[r²SCAN+rVV10] orthorhombic Bi₅Pd₃Sr₂ in Cmc2₁: magnetic moment = 0.00 μB per formula unit
[DFT (r2SCAN)] cubic In₅S₈ in F4̄3m: magnetic moment = 1.00 μB per formula unit
[DFT (r2SCAN)] Rb2K4Te3 in I4/mmm: magnetic moment = 0.00 μB per formula unit
[r²SCAN+rVV10] rhombohedral AuNa₅Sb₂ in R3̄m: magnetic moment = 0.00 μB per formula unit
[DFT (r2SCAN)] tetragonal NbTbBa₂O₆ in I4/m (remark: 4f moments left out): magnetic moment = 0.00 μB per formula unit
[HSE06+D3] tetragonal AuCu₂PS₄ in I4̄2m: magnetic moment = 0.00 μB per formula unit
[r²SCAN+U] triclinic Ga₂LiSbO₆ in P1: magnetic moment = 0.00 μB per formula unit
[DFT (r2SCAN)] trigonal BPH in P3̄m1: magnetic moment = 0.00 μB per formula unit
[DFT (PBE)] RuRh2Pd5 in R-3m: magnetic moment = 0.00 μB per formula unit
[DFT (r2SCAN)] monoclinic Li₄AlZrSi₂O₁₂P in Cc: magnetic moment = 0.00 μB per formula unit
[SOGGA] orthorhombic CoFePd₂ in Imm2 (remark: another spin order may be lower): magnetic moment = 5.36 μB per formula unit
[DFT (r2SCAN)] tetragonal OsU₂C₂ in I4/mmm: magnetic moment = 0.00 μB per formula unit
[DFT (r2SCAN)] La2Ni4CuGe3 in P4mm (remark: the magnetic order is undecided): magnetic moment = 0.8 μB per formula unit
[hybrid DFT (HSE06)] rhombohedral Ca₄SrO₅ in R3̄m: magnetic moment = 0.00 μB per formula unit
[DFT (r2SCAN)] tetragonal WTi₄C₅ in I4/m: magnetic moment = 0.00 μB per formula unit
[DFT (PBE)] Li2In in Cmcm: magnetic moment = 0.00 μB per formula unit
[DFT (r2SCAN)] tetragonal PtSi₂O₆ in I4/mmm (remark: the magnetic order is undecided): magnetic moment = 0.00 μB per formula unit
[DFT (r2SCAN)] tetragonal Zr₂Fe₂Ca₃SiO₁₂ in I4₁/acd: magnetic moment = 0.00 μB per formula unit
[LDA+U] cubic Al₄CoCdO₈ in F4̄3m (remark: another spin order may be lower): magnetic moment = 3.00 μB per formula unit
[DFT (PBE)] tetragonal CuPd₂Fe in I4/mmm: magnetic moment = 3.81 μB per formula unit
[PBEsol+U] tetragonal TaFeO₄ in I4̄m2: magnetic moment = 0.00 μB per formula unit
[DFT (r2SCAN)] triclinic BeCaSiO₄ in P1: magnetic moment = 0.00 μB per formula unit
[r²SCANh] double perovskite IrCeSr₂O₆: magnetic moment = 1.0 μB per formula unit
[r²SCAN+rVV10] orthorhombic GaInSe in Cmcm: magnetic moment = 0.00 μB per formula unit